compound & space group & case & theory & remark & result \\
\hline
tetragonal SrCuO2 & - & ε_biax = -1.6% in the (001) plane & LDA (VWN) & - & density of states N(E) averaged over approximately EF ± 0.2 eV 0.170 states/eV per atom; average band velocity magnitude at EF 6.971 10⁵ m/s \\
Li1 O8 & No. 8 & - & PBEsol & doubtful: the cells may differ in a second way, such as a distortion that only some of them made, so their differences needn't come from the stated change & density of states N(E) averaged over approximately EF ± 0.2 eV 0.276 states/eV per atom \\
tetragonal YC2 & I4/mmm & +1% uniaxial strain along [110] & r²SCAN & - & density of states N(E) averaged over approximately EF ± 0.2 eV 0.243 states/eV per atom; average band velocity magnitude at EF 9.592 10⁵ m/s; elastic strain energy 0.828 meV atom⁻¹; tension-positive uniaxial stress 1.945 GPa \\
CeN & Fm-3m & - & LAK & - & density of states N(E) averaged over approximately EF ± 0.2 eV 1.228 states/eV per atom; average band velocity magnitude at EF 2.110 10⁵ m/s \\
Mo2Ni & I4/mcm & - & LDA+SOC & - & density of states N(E) averaged over approximately EF ± 0.2 eV 1.069 states/eV per atom \\
Ag2 Al1 Mg1 Sc4 & No. 166 & uniaxial [11-20] strain of +1.5% & BLYP & - & density of states N(E) averaged over approximately EF ± 0.2 eV 1.150 states/eV per atom \\
As1 Pt1 & No. 194 & - & WC & - & density of states N(E) averaged over approximately EF ± 0.2 eV 0.499 states/eV per atom; average band velocity magnitude at EF 6.624 10⁵ m/s \\
In1 Mg2 Pt2 Zn1 & No. 115 & - & HSE06 & - & density of states N(E) averaged over approximately EF ± 0.2 eV 0.329 states/eV per atom \\
Ni4 Rh1 Ta1 & No. 216 & ε_biax = -1.5% in the (001) plane & LDA & - & density of states N(E) averaged over approximately EF ± 0.2 eV 1.125 states/eV per atom \\
V4AuC2S & P-6m2 & - & OFR2 & - & density of states N(E) averaged over approximately EF ± 0.2 eV 0.688 states/eV per atom \\
Bi2 Hf6 Sn1 & No. 189 & uniaxial [0001] strain of +3% & TM & - & density of states N(E) averaged over approximately EF ± 0.2 eV 0.376 states/eV per atom \\
Sc2 Te1 & No. 186 & - & PBEsol & - & density of states N(E) averaged over approximately EF ± 0.2 eV 1.363 states/eV per atom; Hill-averaged shear modulus GH 24.27 GPa; E_Hill 64.12 GPa; c11 80.07 GPa; c12 46.03 GPa; c13 46.43 GPa \\